First-principles data

Ba2MnSi2O7 [P-421m], at 600 K by r2SCAN+U => cubic forces at classical thermal displacements percent of harmonic 21, four phonon percent of heat carrying phonons scattering 12, tunnelling percent of conductivity 29
monoclinic Ag5Au4Sn [C2/m] by DFT (r2SCAN) => permittivity at 633 nm (ε1) -16, permittivity at 633 nm (ε2) 9.5
tetragonal Ti4NbIn3 [I4/mmm] by DFT (r2SCAN) => states at the Fermi level 0.48 per eV per atom
tetragonal Li2TaNbRu2Ge2 [P-4m2] by DFT (r2SCAN) => hole mass (in the ab plane) 0.65 m_e, hole mass (along c) 0.62 m_e
rhombohedral NpAm6O12 [R-3] by DFT (r2SCAN) => mean phonon frequency 261 cm-1, Debye temperature of the mean phonon frequency 500 K, widest phonon gap 43 cm-1, zero point energy 48.5 meV/atom, isochoric specific heat at 298 K 0.215 J/(g K)
tetragonal RaAc2PtO5 [P4/mbm], at T = 300 K by DFT (r2SCAN) => frequency below which heat is carried in 100 nm grains (50%) 83 cm-1, frequency below which heat is carried in 100 nm grains (90%) 284 cm-1
tetragonal SrSeO4 [I41/a], under biaxial strain of -2.25% in the (001) plane, other dimensions fixed by DFT-PBEsol (remark: without LO-TO splitting) => highest zone-center phonon frequency 868 cm⁻¹
monoclinic NaTl2PaS4 [P2/m] by r2SCAN+rVV10 shifted to the HSE06 gap => refractive index at 589 nm (at 29° from a) 2.61, refractive index at 589 nm (along b) 2.76, refractive index at 589 nm (at 12° from c) 3.02